Ca1 Ge2 Ir1 Ru1 in I4̄m2 by revTPSS => average volume per atom 17.8 Å3/atom
EuZrS3 in Pnma by r2SCAN => energy above hull (E_hull) 0.0 meV per atom, crystal binding energy relative to isolated atoms 5.44 eV/atom, theoretical density 4.91 g/cm3
Sr2BN2I in P21/m by r2SCAN => root-mean-square displacement of Sr along one axis at 298 K 0.115 Å, root-mean-square displacement of B along one axis at 298 K 0.109 Å, root-mean-square displacement of N along one axis at 298 K 0.120 Å, root-mean-square displacement of I along one axis at 298 K 0.135 Å
Cu5 In1 Th1 in Pnma by r2SCAN => average net Bader charge per Th atom 1.70 e, average net Bader charge per Cu atom -0.33 e, average net Bader charge per In atom -0.03 e